Compound & Space group & Case & Functional & Remark & Result \\
\hline
YAu3Ga2 & Imma & - & DFT (r2SCAN) & - & net moment 0.0 μB per atom \\
BaRh2Ga2 & Fddd & - & DFT (r2SCAN) & - & field gradient Vzz (Ba) 11.5 ×10²¹ V/m²; field gradient's asymmetry (Ba) 0.95; quadrupole coupling size (Ba) 65.6 MHz; highest NQR line (Ba) 37.5 MHz; field gradient Vzz (Rh) 8.51 ×10²¹ V/m²; field gradient's asymmetry (Rh) 0.00 \\
Ca2Pb & Pnma & - & DFT (r2SCAN) & - & volume 33 Å³ per atom \\
BaNiSn2 & R-3m & - & DFT (r2SCAN) & - & states at Fermi level with spin-orbit coupling 0.41 per eV per atom \\
Sc3InCN & P-3m1 & - & DFT (r2SCAN) & - & field gradient Vzz (N) 0.13 ×10²¹ V/m²; field gradient's asymmetry (N) 0.00; quadrupole coupling size (N) 0.065 MHz; highest NQR line (N) 0.049 MHz \\
Zn3TeO6 & P21/c & - & hybrid DFT (HSE06) & - & calculated least direct gap 3.22 eV; calculated band gap with spin-orbit coupling 3.22 eV; calculated least direct gap with spin-orbit coupling 3.22 eV \\
TiTa2Rh9 & P4/mmm & - & DFT (r2SCAN) & - & elastic constant (C11) 429 GPa; elastic constant (C12) 197 GPa; elastic constant (C13) 197 GPa; elastic constant (C33) 427 GPa; elastic constant (C44) 196 GPa; elastic constant (C66) 198 GPa \\
MnNiSi & Cm & - & hybrid DFT (HSE06) & - & calculated band gap 0.0 eV \\
TiRuNiAl & F-43m & - & DFT (LDA) & - & density of states within about 0.2 eV of the Fermi level 0.719 states/eV per atom; mean Fermi velocity 3.362 10⁵ m/s \\
C6H2B2F2Se4 & P-1 & - & rVV10 & - & bulk modulus 13 GPa \\
TaPtS2Se2 & P2/m & at a pressure of 2 GPa & r2SCAN+D3(BJ) & - & volume 20 Å³ per atom \\
zinc-blende CdSe & - & - & HSE06+D3 & - & net moment 0.0 μB per atom \\
CuAl2 in contact with ZnO (000-1) & - & - & DFT (r2SCAN) & - & interface energy -3.63 J/m² \\
NiTeSe4 & C2/m & - & r2SCAN+rVV10 & - & bulk modulus 41 GPa \\
BaHf2O5 & C2/m & Mn-for-Hf substitution (Mn_Hf), on the 4i (0.46, 0, 0.29) site & hybrid DFT (HSE06) & further charges may be stable & transition level above valence band (+2/+1) 0.13 eV; transition level below conduction band (+2/+1) 4.98 eV; transition level above valence band (+1/0) 0.45 eV; transition level below conduction band (+1/0) 4.66 eV; transition level above valence band (0/-1) 1.41 eV; transition level below conduction band (0/-1) 3.70 eV \\
Mg4Zn3In & P4/mmm & - & DFT (r2SCAN) & - & reflectance (450 nm) 81 %; reflectance (550 nm) 71 %; reflectance (633 nm) 83 %; reflectance (650 nm) 87 % \\
InZr4Te8 & P-3m1 & - & DFT (r2SCAN) & - & volume 36 Å³ per atom \\
Pu2MnSi2 & C2/m & - & DFT (r2SCAN) & - & mean Bader basin volume (Pu) 22.3 Å³; mean Bader basin volume (Mn) 14.6 Å³; mean Bader basin volume (Si) 21.2 Å³ \\
K2SrOsO5 & Immm & - & hybrid DFT (HSE06) & - & calculated band gap 1.2 eV \\
MnFe4Si3 & Amm2 & (011) facet, terminated by 2 Si over 2 Fe and 2 Fe & DFT (r2SCAN) & - & work function 4.9 eV \\
arsenopyrite-type IrN2 & - & (010) biaxial strain, ε = +1.2% & CHGNet 0.3.0 (machine-learned potential) & doubtful & lowest optical phonon at the zone centre (negative if imaginary) 81.90 cm⁻¹ \\
NiHfTe & Cmcm & - & r2SCAN+rVV10 & - & energy of formation -0.6 eV per atom \\
CsI2Cl5 & P-1 & (100) facet & r2SCAN+rVV10 & perhaps lowered by a distortion & surface energy 0.2 J/m² \\
monoclinic BiCrO3 & - & - & r2SCAN+U & - & vibrational free energy (50 K) 61 meV/atom; vibrational free energy (100 K) 59 meV/atom; vibrational free energy (200 K) 48 meV/atom; vibrational free energy (298 K) 29 meV/atom; vibrational free energy (600 K) -64 meV/atom; vibrational free energy (1000 K) -244 meV/atom \\